Simulation summary

crystal, space group, method, remark, result
TaNbCo6, P4/mmm, DFT (LDA), -, volume of the conventional unit cell 90.13 Å³; number of formula units Z 1; volume per atom 11.27 Å³
Zn3In2O4, R-3m, DFT (r2SCAN), -, unit-cell volume (hexagonal axes) 771.7 Å³; number of atoms in the cell 54
Sr2YCu2GaO7, Ima2, DFT (r2SCAN), -, unit-cell volume (52 atoms) 671.3 Å³; volume per atom 12.91 Å³
ZrTaMo2Ge2, P4mm, hybrid DFT (HSE06), -, volume of the conventional unit cell (6 atoms) 100.2 Å³
BaMgAuGa2, Imm2, hybrid DFT (HSE06), -, cell volume V 239.4 Å³; number of atoms in the cell 10
Cd2Hg2SeTe3, R3m, PET-OMAD-S (machine-learned potential), -, unit cell volume (hexagonal axes) 790.9 Å³; number of formula units Z 3
TaVB4, P6/mmm, PET-MAD-S 1.6 (machine-learned potential), -, unit cell volume 50.67 Å³; number of formula units Z 1; volume per atom 8.445 Å³
PdOsCl6, R3, DFT (r2SCAN), -, unit cell volume (hexagonal axes) 594.2 Å³; number of formula units Z 3
Al2Cu, P-3m1, DFT (LDA), -, volume of the conventional unit cell (Z = 1) 41.57 Å³; volume per atom 13.86 Å³
WCo4, I4/m, DFT (r2SCAN), -, conventional cell volume (10 atoms) 115.6 Å³; volume per atom 11.56 Å³
NiPt2Ag, R-3m, DFT (r2SCAN), -, "unit-cell volume (hexagonal axes, Z = 6) 355.2 Å³"
BaCaW2S6, P4/mmm, DFT (PBE), -, volume of the conventional unit cell 217.3 Å³; number of atoms in the cell 10
Sr4SeS5, Cm, r²SCAN+D3(BJ)-ATM, -, unit cell volume 517.7 Å³; number of formula units Z 2; volume per atom 25.89 Å³
perovskite potassium trifluoromagnesate, Pm-3m, DFT (LDA), -, unit-cell volume 61.03 Å³; number of formula units Z 1
Ca2FeB10, Pbam, DFT (r2SCAN), -, unit-cell volume (26 atoms) 263.9 Å³
Pd9Ga2Bi, P4/mmm, DFT (r2SCAN), -, unit cell volume 185.9 Å³; number of formula units Z 1
Be3Zn2SeTe4, R3m, DFT (PBEsol), -, "volume of the unit cell (hexagonal axes, Z = 3) 696.6 Å³"
ZnWO4, I41/a, HISS, -, cell volume (24 atoms) 268.9 Å³
Y11AlW12O48, Cm, r²SCAN+U, -, unit cell volume (144 atoms) 1863 Å³
BaScInSi2, Cmmm, DFT (PBE), -, volume of the unit cell 504.4 Å³; number of formula units Z 4; volume per atom 25.22 Å³
MoWMn2Co4P4, Pm, SevenNet-l3i5 (machine-learned potential), -, cell volume 140.9 Å³; number of atoms in the cell 12
Pd, Fm-3m, GFN1-xTB (tight binding), -, unit cell volume (4 atoms) 63.27 Å³
Tl2PbSe3, C2/m, DFT (PBEsol), -, unit cell volume 646.2 Å³; number of atoms in the cell 24; volume per atom 26.93 Å³
ScHfZr2N, P4/mmm, DFT (PBEsol), -, unit cell volume (Z = 1) 91.20 Å³; volume per atom 18.24 Å³
iron platinum (FePt), R-3m, DFT (PBE), -, conventional cell volume (hexagonal axes) 84.55 Å³; number of atoms in the cell 6
MgCdCu2O4, P4mm, rev-vdW-DF2, -, volume of the unit cell 106.3 Å³; number of formula units Z 1
MnRuAs, P63/mmc, DFT (r2SCAN), -, cell volume V 85.80 Å³; number of atoms in the cell 6
Mn3FeCo2Ni2, C222, DFT (r2SCAN), doubtful: it relaxed to a cell whose proportions differ from the given one's by over 8%, volume of the conventional unit cell 193.3 Å³; number of atoms in the cell 16; volume per atom 12.08 Å³
ScSeS, P21/c, DFT (r2SCAN), -, conventional cell volume (Z = 4) 228.8 Å³
CaMgSi2P4, I-4, r²SCAN+rVV10, -, volume of the conventional unit cell (16 atoms) 334.9 Å³
CaF2-type cobalt disilicide, -, GFN1-xTB (tight binding), -, volume of the conventional unit cell (Z = 4) 164.2 Å³
Ir2Sb3N, P21, DFT (r2SCAN), -, unit-cell volume 250.7 Å³; number of formula units Z 2; volume per atom 20.89 Å³